Simulation summary

crystal	space group	case	method	mean isomer shift δ with respect to metallic ruthenium [mm/s]
Sc6Ru2Al	Immm	99Ru Mössbauer resonance	r²SCAN	0.28
Nb2Ru2Zn	Cmcm	99Ru Mössbauer resonance	r²SCAN	-0.18
Ta2Ru2SbAs	Pm	99Ru Mössbauer spectrum	r²SCAN	-0.18
HfNbRu2	Pmma	99Ru Mössbauer resonance	r²SCAN	-0.04
Ba4ErRu3O12	Cm	99Ru Mössbauer spectrum	r²SCAN	-0.11